First-principles data

We ran DFT (PBE) on TaSi₃C₂Ge₂ in Pm, #6 and found that its cell volume V (Z = 1) is 117.1 Å³.
When Sn₂MoHfS₈ in C2/m, #12 is calculated with DFT (PBEsol), the unit cell volume is 536.1 Å³ and the number of atoms in the cell is 24.
When CaSbF₇ in Imma, #74 is calculated with DFT (r2SCAN), the unit-cell volume is 661.3 Å³ and the number of formula units Z is 4.
When FeB-type LaSi is calculated with DFT (PBE), the volume of the unit cell (Z = 4) is 205.4 Å³.
When SbSeCl in P2₁/m, #11 is calculated with rVV10, the cell volume V is 173.6 Å³ and the number of formula units Z is 2.
When AlFeO₄ in I4₁md, #109 is calculated with PET-OMat-S (machine-learned potential) (remark: not the ground state), the volume of the conventional unit cell is 234.2 Å³, the number of formula units Z is 4 and the volume per atom is 9.758 Å³.
We ran DFT (r2SCAN) on RhNbGe in F-43m, #216 and found that its volume of the unit cell (Z = 4) is 209.7 Å³.
When Al₂Fr₃H₉ in P6₃/mmc, #194 is calculated with DFT (r2SCAN), the cell volume (28 atoms) is 532.6 Å³ and the volume per atom is 19.02 Å³.
When Al₂CuAg₃ in P3m1, #156 is calculated with DFT (r2SCAN), the unit cell volume is 95.29 Å³ and the number of atoms in the cell is 6.
We ran DFT (r2SCAN) on GeTe₂ in I4/mcm, #140 and found that its cell volume (12 atoms) is 340.1 Å³.
When Sn₄IrRuCa₂ in Pm, #6 is calculated with DFT (r2SCAN), the unit-cell volume is 178.4 Å³ and the number of atoms in the cell is 8.
When CuSr₂O₂I₂ in I4/mmm, #139 is calculated with PBE+D3(BJ), the unit cell volume (14 atoms) is 316.2 Å³.
We ran DFT-LDA on Ni₂IrFe in Fm-3m, #225 (remark: doubtful: a missing or small moment may come from starting with too little spin, or none) and found that its volume of the unit cell is 177.4 Å³ and its number of formula units Z is 4.
When TiSrO₃ in R3m, #160 is calculated with SCAN, the unit cell volume (hexagonal axes) is 179.9 Å³ and the number of atoms in the cell is 15.
When LaThSbTe in R3m is calculated with r2SCAN+rVV10, the cell volume V (hexagonal axes, Z = 3) is 395.6 Å³.
When KHI₂ in I4/mcm, #140 is calculated with PBEsol+D3(BJ), the cell volume (16 atoms) is 496.4 Å³.
We ran DFT (PBE) on rocksalt AlAs and found that its cell volume (8 atoms) is 149.3 Å³.
When La2YAu3O6 in C2/m is calculated with SevenNet-l3i5 (machine-learned potential), the cell volume is 452.5 Å³ and the number of formula units Z is 2.
When Ti₂ZrScP₂ in I4mm, #107 is calculated with MACE-MPA-0 (machine-learned potential), the unit cell volume is 197.7 Å³ and the number of formula units Z is 2.
We ran r2SCAN+rVV10 on ScHfC₂N₅ in P-1, #2 and found that its unit cell volume is 704.7 Å³ and its number of formula units Z is 6.
When LuH in R-3m, #166 is calculated with DFT (PBEsol), the unit-cell volume (hexagonal axes, 12 atoms) is 184.9 Å³.
We ran PBE+D3(BJ) on InSbSeTe2 in R3m and found that its unit cell volume (hexagonal axes, 15 atoms) is 435.5 Å³.
When InTcHo₂ in Fm-3m, #225 is calculated with DFT (r2SCAN), the unit cell volume is 360.3 Å³ and the number of atoms in the cell is 16.
When CuPt₂Fe in P4/mmm, #123 is calculated with SOGGA, the conventional cell volume is 52.70 Å³, the number of formula units Z is 1 and the volume per atom is 13.17 Å³.
We ran hybrid DFT (HSE06) on NH4ScAs2O7 in P21/c and found that its conventional cell volume (Z = 4) is 718.2 Å³ and its volume per atom is 11.97 Å³.
When Ga₃PAs₂ in Cm, #8 is calculated with SevenNet-0 (machine-learned potential), the unit cell volume (Z = 4) is 544.6 Å³.
When AuIF₆ in Fm-3m, #225 is calculated with PET-MAD-S 1.6 (machine-learned potential), the volume of the unit cell is 680.5 Å³ and the number of formula units Z is 4.
When WS₂ in P-3m1, #164 is calculated with GFN1-xTB (tight binding), the unit-cell volume is 48.70 Å³, the number of formula units Z is 1 and the volume per atom is 16.23 Å³.
We ran DFT (r2SCAN) on PdNi₂Ta in P2₁/m, #11 and found that its unit cell volume is 316.3 Å³, its number of formula units Z is 6 and its volume per atom is 13.18 Å³.
When CS2 in Cmce is calculated with rev-vdW-DF2, the volume of the unit cell is 301.5 Å³ and the number of formula units Z is 4.
When ZnFe in P4/mmm, #123 is calculated with MS-PBEl, the conventional cell volume (2 atoms) is 24.76 Å³.
When CrPt₃O₈ in P2/m, #10 is calculated with DFT (r2SCAN), the cell volume V (12 atoms) is 125.6 Å³.